Crystal	Space group	Functional	Result
cubic Cd3ZnO4	P-43m, cubic	HSE06 hybrid DFT	unit-cell volume 120.8 Å³; number of formula units Z 1
MoPt2-type WPt2	-	DFT (PBE)	unit-cell volume 92.86 Å³; number of atoms in the cell 6; volume per atom 15.48 Å³
NaLi2WO4	I-42m	r2SCAN meta-GGA	unit-cell volume 187.3 Å³; number of formula units Z 2
orthorhombic RhCu3	Cmmm, orthorhombic	DFT (PBEsol)	unit-cell volume (8 atoms) 96.33 Å³; volume per atom 12.04 Å³